Simulation summary

[r²SCAN with HSE06 band edges] monoclinic silver zinc phosphate (space group P21, monoclinic), point defect Zn_Ag, 2a (0.04, 0, -0.0) (remark: further charges may be stable): trap level Et − Ev (-/+) = 3.68 eV